Computed values

Compound & Symmetry & Theory & Result \\
\hline
K2PdAs2 & Cmcm & r2SCAN & unit-cell volume (20 atoms) 564.0 Å³ \\
FeSi$_{2}$ & Fmmm, no. 69 & r2SCAN & cell volume 292.6 Å³; number of formula units Z 8; volume per atom 12.19 Å³ \\
LaAuAl6 & P4/mmm & LDA & volume of the conventional unit cell 154.9 Å³; number of formula units Z 1; volume per atom 19.37 Å³ \\
HfS$_{2}$I$_{2}$ & C2/m, no. 12 & r2SCAN+rVV10 & cell volume (20 atoms) 621.0 Å³ \\
Ge2OF5 & C2/m & PBE & volume of the unit cell 389.7 Å³; number of atoms in the cell 32; volume per atom 12.18 Å³ \\
InN & F-43m, no. 216 & SevenNet-l3i5 (machine-learned potential) & volume of the unit cell 129.5 Å³; number of atoms in the cell 8; volume per atom 16.19 Å³ \\
TiIrCoAl & F-43m, no. 216 & r2SCAN-L & unit cell volume (Z = 4) 216.3 Å³ \\
Ca$_{16}$Mg$_{12}$Al & Cm, no. 8 & r2SCAN & unit cell volume 1874 Å³; number of atoms in the cell 58 \\
AuS & F-43m, no. 216 & PBEsol & unit cell volume 172.2 Å³; number of atoms in the cell 8 \\
W$_{2}$MoSi$_{6}$ & C222, no. 21 & PET-OMAD-S (machine-learned potential) & volume of the conventional unit cell 239.1 Å³; number of atoms in the cell 18; volume per atom 13.28 Å³ \\
HgMg2Zn2SeTe4 & Cm & r2SCAN & unit cell volume 1223 Å³; number of atoms in the cell 40 \\
ZrCuGaAl & Pmmm, no. 47 & LDA & conventional cell volume 61.32 Å³; number of atoms in the cell 4 \\